Calculated properties

Calculations on V3Rh (Pm-3n) with r2SCAN meta-GGA yield a V RMS displacement per axis at 298 K of 0.062 angstrom and a Rh RMS displacement per axis at 298 K of 0.057 angstrom.
Calculations on CmHBr2 (P63/mmc) with r2SCAN+rVV10 yield a 1D u_rms(Cm) at 298 K of 0.089 angstrom, a H RMS displacement per axis at 298 K of 0.149 angstrom and a Br RMS displacement per axis at 298 K of 0.106 angstrom.
With r2SCAN meta-GGA, we obtain for Sr3Al2N4 (Pnna) a Sr RMS displacement per axis at 298 K of 0.090 angstrom, an Al RMS displacement per axis at 298 K of 0.069 angstrom and a N RMS displacement per axis at 298 K of 0.087 angstrom.
With r2SCAN meta-GGA, we obtain for tantalum dioxide (Pbca) a Ta RMS displacement per axis at 298 K of 0.053 angstrom and an O RMS displacement per axis at 298 K of 0.072 angstrom.
Calculations on krieselite (Al2GeO4F2) with r2SCAN meta-GGA yield an Al RMS displacement per axis at 298 K of 0.059 angstrom, a Ge RMS displacement per axis at 298 K of 0.052 angstrom, an O RMS displacement per axis at 298 K of 0.067 angstrom and a F RMS displacement per axis at 298 K of 0.081 angstrom.
With r2SCAN meta-GGA, we obtain for YIrGe2 (Immm) an Y RMS displacement per axis at 298 K of 0.081 angstrom, an Ir RMS displacement per axis at 298 K of 0.065 angstrom and a Ge RMS displacement per axis at 298 K of 0.079 angstrom.
Calculations on ordered W0.5Mo0.5TeSe (P-6m2) with r2SCAN+rVV10 yield a W RMS displacement per axis at 298 K of 0.069 angstrom, a Mo RMS displacement per axis at 298 K of 0.071 angstrom, a Te RMS displacement per axis at 298 K of 0.076 angstrom and a Se RMS displacement per axis at 298 K of 0.076 angstrom.
Calculations on CaAg2Ge2 (I4/mmm) with r2SCAN meta-GGA yield a Ca RMS displacement per axis at 298 K of 0.109 angstrom, an Ag RMS displacement per axis at 298 K of 0.112 angstrom and a Ge RMS displacement per axis at 298 K of 0.099 angstrom.
Calculations on CoSnF6 (R-3) with r2SCAN+U yield a Co RMS displacement per axis at 298 K of 0.092 angstrom, a Sn RMS displacement per axis at 298 K of 0.086 angstrom and a F RMS displacement per axis at 298 K of 0.121 angstrom.
With r2SCAN meta-GGA, we obtain for V2Cu3Sb4 (P63/mmc) a V RMS displacement per axis at 298 K of 0.068 angstrom, a Cu RMS displacement per axis at 298 K of 0.121 angstrom and a Sb RMS displacement per axis at 298 K of 0.085 angstrom.
Calculations on LaPdIn (P-62m) with r2SCAN meta-GGA yield a La RMS displacement per axis at 298 K of 0.100 angstrom, a Pd RMS displacement per axis at 298 K of 0.111 angstrom and an In RMS displacement per axis at 298 K of 0.102 angstrom.
Calculations on Mg3ZnO4 (Pmmm) with r2SCAN meta-GGA yield a Mg RMS displacement per axis at 298 K of 0.065 angstrom, a Zn RMS displacement per axis at 298 K of 0.068 angstrom and an O RMS displacement per axis at 298 K of 0.065 angstrom.
Calculations on chromium(III) borate (R-3c) with r2SCAN+U yield a Cr RMS displacement per axis at 298 K of 0.051 angstrom, a B RMS displacement per axis at 298 K of 0.061 angstrom and an O RMS displacement per axis at 298 K of 0.064 angstrom.
With r2SCAN meta-GGA, we obtain for CaY2S4 (Pnma) a Ca RMS displacement per axis at 298 K of 0.103 angstrom, an Y RMS displacement per axis at 298 K of 0.087 angstrom and a S RMS displacement per axis at 298 K of 0.090 angstrom.
With r2SCAN meta-GGA, we obtain for NiPt3Si4 (P21/m) a Ni RMS displacement per axis at 298 K of 0.078 angstrom, a Pt RMS displacement per axis at 298 K of 0.068 angstrom and a Si RMS displacement per axis at 298 K of 0.073 angstrom.
With r2SCAN meta-GGA, we obtain for MnRh2Se4 (Fd-3m) a Mn RMS displacement per axis at 298 K of 0.092 angstrom, a Rh RMS displacement per axis at 298 K of 0.072 angstrom and a Se RMS displacement per axis at 298 K of 0.080 angstrom.
Calculations on Ca3Ga2N4 (C2/m) with r2SCAN meta-GGA yield a Ca RMS displacement per axis at 298 K of 0.075 angstrom, a Ga RMS displacement per axis at 298 K of 0.068 angstrom and a N RMS displacement per axis at 298 K of 0.074 angstrom.
With r2SCAN meta-GGA, we obtain for BaYF5 (C2/c) a Ba RMS displacement per axis at 298 K of 0.091 angstrom, an Y RMS displacement per axis at 298 K of 0.076 angstrom and a F RMS displacement per axis at 298 K of 0.110 angstrom.
With r2SCAN+U, we obtain for Zn2MnTa2O8 (C2/c) a Zn RMS displacement per axis at 298 K of 0.088 angstrom, a Mn RMS displacement per axis at 298 K of 0.081 angstrom, a Ta RMS displacement per axis at 298 K of 0.065 angstrom and an O RMS displacement per axis at 298 K of 0.083 angstrom.
Calculations on CaSn2N2 (R-3m) with r2SCAN+rVV10 yield a Ca RMS displacement per axis at 298 K of 0.080 angstrom, a Sn RMS displacement per axis at 298 K of 0.083 angstrom and a N RMS displacement per axis at 298 K of 0.085 angstrom.
Calculations on RbZn4As2P (P4/mmm) with r2SCAN meta-GGA yield a Rb RMS displacement per axis at 298 K of 0.153 angstrom, a Zn RMS displacement per axis at 298 K of 0.130 angstrom, an As RMS displacement per axis at 298 K of 0.110 angstrom and a P RMS displacement per axis at 298 K of 0.119 angstrom.
With r2SCAN meta-GGA, we obtain for lithium hexafluoroaurate (R-3) a Li RMS displacement per axis at 298 K of 0.144 angstrom, an Au RMS displacement per axis at 298 K of 0.101 angstrom and a F RMS displacement per axis at 298 K of 0.135 angstrom.
With r2SCAN meta-GGA, we obtain for FeSeS (P21/c) a Fe RMS displacement per axis at 298 K of 0.053 angstrom, a Se RMS displacement per axis at 298 K of 0.056 angstrom and a S RMS displacement per axis at 298 K of 0.059 angstrom.
Calculations on Hf3Ni4Bi2Sb2 (I-42m) with r2SCAN meta-GGA yield a Hf RMS displacement per axis at 298 K of 0.064 angstrom, a Ni RMS displacement per axis at 298 K of 0.071 angstrom, a Bi RMS displacement per axis at 298 K of 0.073 angstrom and a Sb RMS displacement per axis at 298 K of 0.067 angstrom.